Simulation summary

r²SCAN run on Rh3TiSc2 in P4/mmm finished: ⟨V_Bader⟩(Sc) = 10.2 Å^3, ⟨V_Bader⟩(Ti) = 9.5 Å^3, ⟨V_Bader⟩(Rh) = 22.1 Å^3
r²SCAN run on Mo2U4Na3CsO20 in P-1 finished: ⟨V_Bader⟩(Cs) = 38.2 Å^3, ⟨V_Bader⟩(Na) = 9.2 Å^3, ⟨V_Bader⟩(U) = 14.3 Å^3, ⟨V_Bader⟩(Mo) = 10.5 Å^3, ⟨V_Bader⟩(O) = 16.8 Å^3
r²SCAN run on Ni9WSc2 in P4/mmm finished: ⟨V_Bader⟩(Sc) = 9.3 Å^3, ⟨V_Bader⟩(W) = 13.5 Å^3, ⟨V_Bader⟩(Ni) = 12.6 Å^3
r2SCAN+rVV10 run on C13H13FO4S in P-1 finished: ⟨V_Bader⟩(C) = 9.4 Å^3, ⟨V_Bader⟩(H) = 6.3 Å^3, ⟨V_Bader⟩(O) = 16.4 Å^3, ⟨V_Bader⟩(S) = 15.7 Å^3, ⟨V_Bader⟩(F) = 16.8 Å^3